Computed values

We ran r²SCAN on orthorhombic Ga5ZnLa6 [Immm, #71] and found that its elastic constant C44 is 41.1 GPa, its elastic constant C55 is 17.4 GPa and its elastic constant C66 is 40.7 GPa.

When monoclinic rubidium iron pyrophosphate (RbFeP2O7) [P21/c, #14] is calculated with r2SCAN+U, the elastic constant C46 is 0.4 GPa.

We ran r2SCAN+U+rVV10 on hexagonal Mo2Rb3Br9 [P63/mmc, #194] and found that its elastic constant C11 is 33.1 GPa, its elastic constant C12 is 11.9 GPa, its elastic constant C13 is 7.6 GPa, its elastic constant C33 is 28.4 GPa and its elastic constant C44 is 0.9 GPa.

We ran r²SCAN on monoclinic AlAu4Ti [C2/m, #12] and found that its elastic constant C44 is 80.5 GPa, its elastic constant C55 is 48.6 GPa, its elastic constant C66 is 66.0 GPa, its elastic constant C15 is 3.5 GPa, its elastic constant C25 is -8.6 GPa and its elastic constant C35 is 20.2 GPa.

We ran r²SCAN on Mg2In3Sn2 [P-1] and found that its elastic constant C45 is -0.1 GPa, its elastic constant C46 is 0.1 GPa and its elastic constant C56 is 1.0 GPa.

We ran r²SCAN on orthorhombic Pd5CaAs2 [Immm, #71] and found that its elastic constant C44 is 17.2 GPa, its elastic constant C55 is 36.3 GPa and its elastic constant C66 is 35.8 GPa.

When monoclinic Ni2Ba2ClF7 [P21/m, #11] is calculated with r2SCAN+U, the elastic constant C11 is 94.3 GPa, the elastic constant C12 is 46.4 GPa, the elastic constant C13 is 39.5 GPa, the elastic constant C22 is 129 GPa, the elastic constant C23 is 51.1 GPa and the elastic constant C33 is 120 GPa.

When Ca2B5O9Br [Pnn2] is calculated with r²SCAN, the elastic constant C11 is 138 GPa, the elastic constant C12 is 14.0 GPa, the elastic constant C13 is 44.9 GPa, the elastic constant C22 is 129 GPa, the elastic constant C23 is 54.3 GPa and the elastic constant C33 is 208 GPa.

When rhombohedral SrTa2O11P2 [R-3m, #166] is calculated with r²SCAN, the elastic constant C11 is 225 GPa, the elastic constant C12 is 81.3 GPa, the elastic constant C13 is 44.9 GPa, the elastic constant C33 is 117 GPa, the elastic constant C44 is 56.2 GPa and the elastic constant C14 is 23.5 GPa.

When orthorhombic InNi2Pr [Pmma, #51] is calculated with r²SCAN, the elastic constant C44 is 43.2 GPa, the elastic constant C55 is 9.7 GPa and the elastic constant C66 is 72.7 GPa.

We ran r²SCAN on orthorhombic Cu2Mg2Sc3 [Cmmm, #65] and found that its elastic constant C11 is 81.7 GPa, its elastic constant C12 is 58.9 GPa, its elastic constant C13 is 59.8 GPa, its elastic constant C22 is 96.3 GPa, its elastic constant C23 is 30.2 GPa and its elastic constant C33 is 81.9 GPa.

When monoclinic ThCaRb2Se4 [P2/m, #10] is calculated with r2SCAN+rVV10, the elastic constant C11 is 65.4 GPa, the elastic constant C12 is 19.9 GPa, the elastic constant C13 is 22.6 GPa, the elastic constant C22 is 72.6 GPa, the elastic constant C23 is 23.2 GPa and the elastic constant C33 is 61.0 GPa.

We ran r²SCAN on hexagonal In2Rh3Ba [P6/mmm, #191] and found that its elastic constant C11 is 153 GPa, its elastic constant C12 is 52.8 GPa, its elastic constant C13 is 89.1 GPa, its elastic constant C33 is 217 GPa and its elastic constant C44 is 59.0 GPa.

We ran r²SCAN on monoclinic Ca3Si2As4 [P21/c, #14] and found that its elastic constant C11 is 98.0 GPa, its elastic constant C12 is 25.6 GPa, its elastic constant C13 is 34.9 GPa, its elastic constant C22 is 99.7 GPa, its elastic constant C23 is 33.9 GPa and its elastic constant C33 is 105 GPa.

We ran r²SCAN on Sr2Hf7O16 [R-3] and found that its elastic constant C11 is 319 GPa, its elastic constant C12 is 141 GPa, its elastic constant C13 is 128 GPa, its elastic constant C33 is 343 GPa, its elastic constant C44 is 107 GPa and its elastic constant C14 is 1.1 GPa.

When tetragonal Pt4Co5 [I4/mmm, #139] is calculated with r²SCAN, the elastic constant C11 is 374 GPa, the elastic constant C12 is 112 GPa, the elastic constant C13 is 187 GPa, the elastic constant C33 is 333 GPa, the elastic constant C44 is 141 GPa and the elastic constant C66 is 34.0 GPa.

When orthorhombic Al5Fe6W [Cmmm, #65] is calculated with r²SCAN, the elastic constant C44 is 138 GPa, the elastic constant C55 is 130 GPa and the elastic constant C66 is 56.9 GPa.

We ran r²SCAN on orthorhombic Al3MgCa4 [Pbcm, #57] and found that its elastic constant C11 is 75.2 GPa, its elastic constant C12 is 26.7 GPa, its elastic constant C13 is 14.6 GPa, its elastic constant C22 is 72.5 GPa, its elastic constant C23 is 18.6 GPa and its elastic constant C33 is 69.8 GPa.

When RuIr5Ga4 [P4/mmm] is calculated with r²SCAN, the elastic constant C11 is 474 GPa, the elastic constant C12 is 115 GPa, the elastic constant C13 is 217 GPa, the elastic constant C33 is 311 GPa, the elastic constant C44 is 99.4 GPa and the elastic constant C66 is 102 GPa.

We ran r2SCAN+rVV10 on BeCdSn2As4 [I-4] and found that its elastic constant C11 is 92.6 GPa, its elastic constant C12 is 48.8 GPa, its elastic constant C13 is 48.1 GPa, its elastic constant C33 is 97.5 GPa, its elastic constant C44 is 44.2 GPa and its elastic constant C66 is 44.7 GPa.

When monoclinic CrPb2F7 [P21/c, #14] is calculated with r2SCAN+U, the elastic constant C44 is 26.6 GPa, the elastic constant C55 is 28.3 GPa, the elastic constant C66 is 14.9 GPa, the elastic constant C15 is 13.9 GPa, the elastic constant C25 is -4.9 GPa and the elastic constant C35 is 5.0 GPa.

When Y2Pt6Sn [C2/m] is calculated with r²SCAN, the elastic constant C46 is -0.6 GPa.

We ran r²SCAN on rhombohedral TaInMg2O6 [R3, #146] and found that its elastic constant C11 is 301 GPa, its elastic constant C12 is 126 GPa, its elastic constant C13 is 100 GPa, its elastic constant C33 is 273 GPa, its elastic constant C44 is 82.8 GPa and its elastic constant C14 is 10.1 GPa.

We ran r2SCAN+U on Cs2RbMnO4 [Imm2] and found that its elastic constant C44 is 14.8 GPa, its elastic constant C55 is 6.6 GPa and its elastic constant C66 is 15.7 GPa.

We ran r2SCAN+rVV10 on SrY2Te4 [P2/m] and found that its elastic constant C44 is 23.0 GPa, its elastic constant C55 is 27.1 GPa, its elastic constant C66 is 25.3 GPa, its elastic constant C15 is -12.9 GPa, its elastic constant C25 is 8.9 GPa and its elastic constant C35 is -2.0 GPa.

When tetragonal Zn2Rh4ZrHf [P4/mmm, #123] is calculated with r²SCAN, the elastic constant C11 is 306 GPa, the elastic constant C12 is 123 GPa, the elastic constant C13 is 157 GPa, the elastic constant C33 is 272 GPa, the elastic constant C44 is 92.1 GPa and the elastic constant C66 is 59.7 GPa.

When trigonal NiBa2F6 [P-3m1, #164] is calculated with r2SCAN+U, the elastic constant C11 is 133 GPa, the elastic constant C12 is 52.6 GPa, the elastic constant C13 is 58.5 GPa, the elastic constant C33 is 124 GPa, the elastic constant C44 is 38.3 GPa and the elastic constant C14 is -4.6 GPa.

We ran r²SCAN on tetragonal CuPdSrSb2 [P4/nmm, #129] and found that its elastic constant C11 is 97.4 GPa, its elastic constant C12 is 56.9 GPa, its elastic constant C13 is 61.9 GPa, its elastic constant C33 is 113 GPa and its elastic constant C66 is 27.4 GPa.

We ran r2SCAN+rVV10 on Y6SbTe3Se2 [C2/m] and found that its elastic constant C44 is 58.0 GPa, its elastic constant C55 is 58.0 GPa, its elastic constant C66 is 37.4 GPa, its elastic constant C15 is -26.9 GPa, its elastic constant C25 is 27.2 GPa and its elastic constant C35 is 0.3 GPa.

We ran r²SCAN on hexagonal Ga2Pt4ScY [P-6m2, #187] and found that its elastic constant C11 is 224 GPa, its elastic constant C12 is 143 GPa, its elastic constant C13 is 105 GPa, its elastic constant C33 is 209 GPa and its elastic constant C44 is 49.5 GPa.

We ran r2SCAN+rVV10 on monoclinic BiLa6P2S3 [C2/m, #12] and found that its elastic constant C46 is -11.2 GPa.

When tetragonal In9LaCa2 [P4/mmm, #123] is calculated with r²SCAN, the elastic constant C11 is 77.2 GPa, the elastic constant C12 is 31.8 GPa, the elastic constant C13 is 31.5 GPa, the elastic constant C33 is 75.1 GPa, the elastic constant C44 is 30.7 GPa and the elastic constant C66 is 28.9 GPa.